Simulation summary

r²SCAN+DMFT at 600 K predicts that monoclinic Na3BiNi2O6 [C2/m] (double counting: following, bands: r2scan, kelvin: 600) has a spectral weight on magnetic ions normalised to the total at the poorer edge of the DMFT energy gap, assigned 0 if there is no gap or a broad band sets it of 1 %.
DFT (r2SCAN) predicts that the He interstitial in rhombohedral MgB9N [R-3m] has a He binding energy (one added atom) of -2.08 eV, a ΔV on adding one He atom of 4.7 Å^3 and a ΔM_tot of the cell on adding one He atom of 0.00 Bohr magnetons.